F6 Hg1 K2 Pd1 (#148) / DFT (r2SCAN) / unit-cell volume (hexagonal axes, Z = 3) 490.2 Å³
Cl (P21/c) / SevenNet-l3i5+D3(BJ) (machine-learned potential) (remark: doubtful: it relaxed to a cell whose proportions differ from the given one's by over 8%) / unit-cell volume 112.3 Å³ / number of atoms in the cell 4
antifluorite Mg2Sn (#225) / r2SCAN+D3 / unit-cell volume (Z = 4) 302.9 Å³
Ca1 Cu2 Mg2 Sn2 (#166) / DFT (r2SCAN) / unit-cell volume (hexagonal axes) 447.7 Å³ / number of formula units Z 3
B2 NiTi / DFT (r2SCAN) / unit-cell volume (2 atoms) 26.74 Å³
SrV2O5 (Pmmn) / MACE-MPA-0 (machine-learned potential) / unit-cell volume 230.3 Å³ / number of atoms in the cell 16
Cd1 Cs2 Sb2 Sr1 (#26) / r2SCAN+rVV10 / unit-cell volume (Z = 2) 444.5 Å³
Al1 Ga2 Lu1 S6 (#146) / DFT (r2SCAN) / unit-cell volume (hexagonal axes, 30 atoms) 585.8 Å³ / volume per atom 19.53 Å³
Al3 S6 Y2 (#5) / PET-MAD-S 1.6 (machine-learned potential) / unit-cell volume (Z = 2) 451.7 Å³
Ga9 Rh2 Sc1 (#87) / DFT (r2SCAN) / unit-cell volume (Z = 2) 415.2 Å³ / volume per atom 17.30 Å³
In2AlGaSe4 (P1) / DFT-PBEsol / unit-cell volume 206.1 Å³ / number of atoms in the cell 8
Au1 Ga1 I4 (#82) / WC / unit-cell volume (12 atoms) 450.6 Å³ / volume per atom 37.55 Å³
Ag1 Al1 C2 Mn6 (#123) / PET-OMat-S (machine-learned potential) / unit-cell volume (10 atoms) 116.4 Å³ / volume per atom 11.64 Å³
Cl4 I2 In2 K1 Y1 (#1) / DFT (r2SCAN) / unit-cell volume (Z = 1) 372.6 Å³
Bi3 O9 Ru1 Ti2 (#164) / SevenNet-l3i5 (machine-learned potential) / unit-cell volume (15 atoms) 187.5 Å³
Ge1 Nb2 Ti1 (#63) / r2SCAN+D3(BJ)-ATM / unit-cell volume (16 atoms) 264.2 Å³ / volume per atom 16.51 Å³
Mn2 Ru1 Sc2 Sn1 (#12) / PET-OMat-S (machine-learned potential) / unit-cell volume 200.4 Å³ / number of atoms in the cell 12
Cs2Rb3CuSb2 (R3m) / SevenNet-0 (machine-learned potential) / unit-cell volume (hexagonal axes) 1018 Å³ / number of atoms in the cell 24
Mg2 Nb2 O8 Sr1 (#160) / DFT (r2SCAN) / unit-cell volume (hexagonal axes) 541.3 Å³ / number of formula units Z 3 / volume per atom 13.88 Å³
NbNiCo4 (F-43m) / r2SCAN+rVV10 / unit-cell volume (24 atoms) 285.0 Å³
Co3 Nb1 Ru1 Ta1 (#160) / DFT-PBEsol / unit-cell volume (hexagonal axes) 232.9 Å³ / number of atoms in the cell 18
Ca2ZnNiRu (Cm) / hybrid DFT (HSE06) / unit-cell volume 204.5 Å³ / number of formula units Z 2
rhombohedral NdOF (#166) / DFT (r2SCAN) / unit-cell volume (hexagonal axes) 269.1 Å³ / number of formula units Z 6
Sc6IrCu2 (Immm) / DFT (r2SCAN) / unit-cell volume (36 atoms) 699.5 Å³
Cu2 In2 Sr1 (#139) / DFT (r2SCAN) / unit-cell volume 220.4 Å³ / number of atoms in the cell 10
Pb2 S1 Se2 Sn1 (#44) / hybrid DFT (HSE06) / unit-cell volume 334.1 Å³ / number of atoms in the cell 12
RaSr2Te3 (P-3m1) / r2SCAN+rVV10 / unit-cell volume 241.0 Å³ / number of atoms in the cell 6 / volume per atom 40.16 Å³
Al1 Nb2 O8 Ti1 (#21) / MACE-MPA-0 (machine-learned potential) / unit-cell volume 295.7 Å³ / number of formula units Z 2
Hg1 Pb1 S1 Se1 (#25) / DFT (r2SCAN) / unit-cell volume 129.9 Å³ / number of formula units Z 1
β-B2O3 (Cmc21) / DFT (r2SCAN) / unit-cell volume 149.0 Å³ / number of atoms in the cell 20
Pd (#225) / SCAN / unit-cell volume 59.03 Å³ / number of atoms in the cell 4
Ti4SiC3 MAX phase / DFT (r2SCAN) / unit-cell volume (16 atoms) 184.8 Å³ / volume per atom 11.55 Å³